Simulation summary

We ran r2SCAN on Ba3Ir4Ge16 in I4/mmm and found that its second-order elastic constant C11 is 140 GPa, its second-order elastic constant C12 is 73.8 GPa, its second-order elastic constant C13 is 72.5 GPa, its second-order elastic constant C33 is 120 GPa, its second-order elastic constant C44 is 24.0 GPa and its second-order elastic constant C66 is 47.3 GPa.

When NiAuIn in Imma is calculated with r2SCAN, the second-order elastic constant C11 is 245 GPa, the second-order elastic constant C12 is 85.4 GPa, the second-order elastic constant C13 is 90.4 GPa, the second-order elastic constant C22 is 137 GPa, the second-order elastic constant C23 is 90.6 GPa and the second-order elastic constant C33 is 141 GPa.

We ran r2SCAN on GdPd2In in Fm-3m and found that its second-order elastic constant C11 is 146 GPa, its second-order elastic constant C12 is 92.1 GPa and its second-order elastic constant C44 is 27.2 GPa.

We ran r2SCAN on Ba2Cu2US5 in C2/m and found that its second-order elastic constant C11 is 81.7 GPa, its second-order elastic constant C12 is 40.1 GPa, its second-order elastic constant C13 is 42.7 GPa, its second-order elastic constant C22 is 115 GPa, its second-order elastic constant C23 is 25.1 GPa and its second-order elastic constant C33 is 91.3 GPa.

We ran r2SCAN+rVV10 on SnN2Se2 in C2/m and found that its second-order elastic constant C11 is 74.9 GPa, its second-order elastic constant C12 is 18.7 GPa, its second-order elastic constant C13 is 3.4 GPa, its second-order elastic constant C22 is 74.1 GPa, its second-order elastic constant C23 is 4.2 GPa and its second-order elastic constant C33 is 12.7 GPa.

When MgScInS4 in Imma is calculated with r2SCAN, the second-order elastic constant C11 is 121 GPa, the second-order elastic constant C12 is 40.2 GPa, the second-order elastic constant C13 is 65.6 GPa, the second-order elastic constant C22 is 130 GPa, the second-order elastic constant C23 is 61.6 GPa and the second-order elastic constant C33 is 99.7 GPa.

We ran r2SCAN on NiPd2B in Pmma and found that its second-order elastic constant C44 is 77.0 GPa, its second-order elastic constant C55 is 25.5 GPa and its second-order elastic constant C66 is 89.3 GPa.

We ran r2SCAN+rVV10 on Ba2SnBiAs in P2_1/m (remark: elastically unstable) and found that its second-order elastic constant C44 is 2.7 GPa, its second-order elastic constant C55 is 5.9 GPa, its second-order elastic constant C66 is 6.0 GPa, its second-order elastic constant C15 is -4.4 GPa, its second-order elastic constant C25 is 1.2 GPa and its second-order elastic constant C35 is 3.9 GPa.

We ran r2SCAN on SrCuF4 in I41/a and found that its second-order elastic constant C16 is 13.8 GPa.

When PbAl2Si2O8 in C2/c is calculated with r2SCAN, the second-order elastic constant C11 is 115 GPa, the second-order elastic constant C12 is 25.9 GPa, the second-order elastic constant C13 is 70.1 GPa, the second-order elastic constant C22 is 172 GPa, the second-order elastic constant C23 is 48.8 GPa and the second-order elastic constant C33 is 119 GPa.

When YAgAuZn in F-43m is calculated with r2SCAN (remark: elastically unstable), the second-order elastic constant C11 is 108 GPa, the second-order elastic constant C12 is 86.7 GPa and the second-order elastic constant C44 is -12.5 GPa.

When Mg(XeF2)2(AsF6)2 in Pbam is calculated with r2SCAN+rVV10, the second-order elastic constant C44 is 9.2 GPa, the second-order elastic constant C55 is 5.9 GPa and the second-order elastic constant C66 is 9.8 GPa.

When CuBSeS in Cc is calculated with r2SCAN, the second-order elastic constant C44 is 78.3 GPa, the second-order elastic constant C55 is 77.3 GPa, the second-order elastic constant C66 is 45.5 GPa, the second-order elastic constant C15 is -7.2 GPa, the second-order elastic constant C25 is 5.0 GPa and the second-order elastic constant C35 is -2.4 GPa.

We ran r2SCAN on CaTe3O8 in C2/c and found that its second-order elastic constant C11 is 97.1 GPa, its second-order elastic constant C12 is 25.7 GPa, its second-order elastic constant C13 is 39.9 GPa, its second-order elastic constant C22 is 96.4 GPa, its second-order elastic constant C23 is 42.9 GPa and its second-order elastic constant C33 is 241 GPa.

When AgAsSe3F6 in C2/m is calculated with r2SCAN+rVV10 (remark: elastically unstable), the second-order elastic constant C11 is 56.3 GPa, the second-order elastic constant C12 is 11.3 GPa, the second-order elastic constant C13 is 19.9 GPa, the second-order elastic constant C22 is 44.7 GPa, the second-order elastic constant C23 is 24.5 GPa and the second-order elastic constant C33 is 43.2 GPa.

When CaPt3O6 in Cmmm is calculated with r2SCAN, the second-order elastic constant C44 is 43.4 GPa, the second-order elastic constant C55 is 50.7 GPa and the second-order elastic constant C66 is 107 GPa.

When C13H18Cl2FeN4O in P1 is calculated with r2SCAN+rVV10, the second-order elastic constant C44 is 6.3 GPa, the second-order elastic constant C55 is 6.8 GPa, the second-order elastic constant C66 is 8.1 GPa, the second-order elastic constant C14 is -1.0 GPa, the second-order elastic constant C15 is 1.1 GPa and the second-order elastic constant C16 is 0.6 GPa.

When Zr5NbRu6 in Immm is calculated with r2SCAN, the second-order elastic constant C11 is 305 GPa, the second-order elastic constant C12 is 127 GPa, the second-order elastic constant C13 is 169 GPa, the second-order elastic constant C22 is 351 GPa, the second-order elastic constant C23 is 126 GPa and the second-order elastic constant C33 is 307 GPa.

We ran r2SCAN+rVV10 on PdSe6Cl2 in P21/c and found that its second-order elastic constant C11 is 21.1 GPa, its second-order elastic constant C12 is 7.5 GPa, its second-order elastic constant C13 is 14.9 GPa, its second-order elastic constant C22 is 83.0 GPa, its second-order elastic constant C23 is 18.6 GPa and its second-order elastic constant C33 is 38.1 GPa.

We ran r2SCAN on HfWGa in Pmmn and found that its second-order elastic constant C11 is 235 GPa, its second-order elastic constant C12 is 205 GPa, its second-order elastic constant C13 is 99.8 GPa, its second-order elastic constant C22 is 237 GPa, its second-order elastic constant C23 is 108 GPa and its second-order elastic constant C33 is 342 GPa.

We ran r2SCAN on CaNiCu in Imma and found that its second-order elastic constant C11 is 129 GPa, its second-order elastic constant C12 is 55.3 GPa, its second-order elastic constant C13 is 74.7 GPa, its second-order elastic constant C22 is 148 GPa, its second-order elastic constant C23 is 63.3 GPa and its second-order elastic constant C33 is 126 GPa.

We ran r2SCAN+rVV10 on C8H7CoN3OS2 in P-1 and found that its second-order elastic constant C24 is -0.7 GPa, its second-order elastic constant C25 is 0.1 GPa, its second-order elastic constant C26 is 5.0 GPa, its second-order elastic constant C34 is -2.3 GPa, its second-order elastic constant C35 is 5.0 GPa and its second-order elastic constant C36 is -1.9 GPa.

We ran r2SCAN on pyrite-type RuO2 and found that its second-order elastic constant C11 is 451 GPa, its second-order elastic constant C12 is 175 GPa and its second-order elastic constant C44 is 175 GPa. When it is measured, the C44 is 144 GPa (cubic Pa-3, Brillouin scattering).

We ran r2SCAN on TbCoSn2 in P-1 and found that its second-order elastic constant C24 is -2.0 GPa, its second-order elastic constant C25 is 0.9 GPa, its second-order elastic constant C26 is 2.8 GPa, its second-order elastic constant C34 is -10.8 GPa, its second-order elastic constant C35 is 0.0 GPa and its second-order elastic constant C36 is 1.4 GPa.